Calculated properties

At the r²SCAN level, Li1 Rh1 S2 [#164] (+1.5% shear strain between [0001] and [1-100]) shows a lowest optical phonon frequency at Γ (imaginary shown as negative) of 166.7 1/cm, an average ε∞ of 11.67 and a static refractive index n(0) averaged over directions of 3.416.

At the PET-OMat-S (machine-learned potential) level, ordered LaP₀.₇₅Sb₀.₂₅ [#65] shows a lowest optical phonon frequency at Γ (imaginary shown as negative) of 70.78 1/cm.

According to GGA-PBEsol, ordered Cd₀.₇₅Zn₀.₂₅Se₀.₂₅Te₀.₇₅ [#160] has a lowest optical phonon frequency at Γ (imaginary shown as negative) of 24.03 1/cm, a mean phonon thermal conductivity κph at a temperature of 300 K of 3.705 W/(m·K), a basal-plane (⊥ c) lattice thermal conductivity at T = 300 K of 3.993 W/(m·K) and a κl,avg (300 K, no isotope scattering) of 3.754 W/(m·K).

According to HSE, LaPtAu2 [I4/mmm] has a lowest optical phonon frequency at Γ (imaginary shown as negative) of 57.77 1/cm.

According to PET-OMat-S (machine-learned potential), Co1 Cu3 Hf4 [#25] has a lowest optical phonon frequency at Γ (imaginary shown as negative) of 45.62 1/cm.

At the HSE level, Ca2 Hg1 N1 P1 [#123] shows a lowest optical phonon frequency at Γ (imaginary shown as negative) of -32.80 1/cm.

According to GGA-PBEsol, Mg1 Pt6 Sn1 [#123] has a lowest optical phonon frequency at Γ (imaginary shown as negative) of 75.58 1/cm, a basal-plane resistivity due to electron-phonon scattering at 300 K of 26.14 uOhm cm, a phonon-limited resistivity along the c axis at 300 K of 26.09 uOhm cm, a dimensionless electron–phonon coupling λel-ph of 0.417 and an electronic MFP λe (T = 300 K) of 4.794 nm.

According to GGA-PBEsol, Ca2CuO4 [I4/mmm] (on the lattice of Sr2CuO4) has a lowest optical phonon frequency at Γ (imaginary shown as negative) of 61.84 1/cm.

At the SevenNet-0 (machine-learned potential) level, V2WMo [Fm-3m] (at 3 GPa) shows a lowest optical phonon frequency at Γ (imaginary shown as negative) of 131.6 1/cm.

According to HSE06+D3(BJ), Mo1 Nb1 S3 Se1 [#156] has a lowest optical phonon frequency at Γ (imaginary shown as negative) of 34.38 1/cm.

According to r²SCAN, Sc6CoNi3Zn2 [I4mm] has a lowest optical phonon frequency at Γ (imaginary shown as negative) of 83.19 1/cm.

At the r²SCAN+D3(BJ) level, Pt1 S1 Se3 Zr1 [#6] (on the lattice of TiPtSSe3) shows a lowest optical phonon frequency at Γ (imaginary shown as negative) of 88.38 1/cm.

At the r²SCAN level, KNiF2Cl2 [P4/mmm] (remark: doubtful) shows a lowest optical phonon frequency at Γ (imaginary shown as negative) of 110.2 1/cm.

At the PET-MAD-S 1.6 (machine-learned potential) level, ordered AlAs₀.₅Sb₀.₅ [#31] shows a lowest optical phonon frequency at Γ (imaginary shown as negative) of 62.29 1/cm, a mean phonon thermal conductivity κph at a temperature of 300 K of 33.16 W/(m·K) and a κl,avg (300 K, no isotope scattering) of 33.73 W/(m·K).

According to GGA-PBEsol, Br3 Cd1 Cl3 Rb1 Sb1 [#1] (-1.6% uniaxial strain along [100]) has a lowest optical phonon frequency at Γ (imaginary shown as negative) of 25.56 1/cm, an average ε∞ of 3.477 and a static refractive index n(0) averaged over directions of 1.865.

According to HSE, CsSiS3 [P-1] (on the lattice of CsSiSe3) has a lowest optical phonon frequency at Γ (imaginary shown as negative) of 24.39 1/cm.